Calculations on monoclinic Al6AsN5 (Cm) with PET-MAD-S 1.6 (machine-learned potential) yield a unit-cell volume (Z = 2) of 289.6 Å³. Calculations on monoclinic Ra2Cu2PuS5 (C2/m) with r2SCAN+rVV10 yield a unit-cell volume (20 atoms) of 477.6 Å³ and a volume per atom of 23.88 Å³. With DFT (PBE), we obtain for orthorhombic PtNi5 (Pmmm) a unit-cell volume of 70.86 Å³, a number of atoms in the cell of 6 and a volume per atom of 11.81 Å³. With DFT (r2SCAN), we obtain for cubic ZrOsIrAl (F-43m) a unit-cell volume (Z = 4) of 250.1 Å³ and a volume per atom of 15.63 Å³. Calculations on fcc Pb with DFT (PBEsol) yield a unit-cell volume of 119.6 Å³ and a number of atoms in the cell of 4. With r2SCAN+D3(BJ), we obtain for orthorhombic SnH3BrClF (Pnma) a unit-cell volume (28 atoms) of 593.2 Å³. Calculations on tetragonal Zr2Nb2Pd (I4/mmm) with MACE-MPA-0 (machine-learned potential) yield a unit-cell volume of 192.8 Å³ and a number of atoms in the cell of 10. With DFT (PBEsol), we obtain for orthorhombic Na2ZnO2 (Ibam) a unit-cell volume of 263.5 Å³ and a number of atoms in the cell of 20. With DFT (r2SCAN), we obtain for monoclinic Fe4Ni15As (C2/m) a unit-cell volume (40 atoms) of 437.6 Å³. Calculations on tetragonal NbNi2Si2 (P4/mbm) with SOGGA11 yield a unit-cell volume of 131.4 Å³ and a number of formula units Z of 2. Calculations on monoclinic Cs4Sb3Cl3 (Cm) with DFT (PBEsol) yield a unit-cell volume (Z = 2) of 920.5 Å³. Calculations on Hg2SSe (P63mc) with DFT (PBEsol) yield a unit-cell volume of 218.5 Å³ and a number of formula units Z of 2.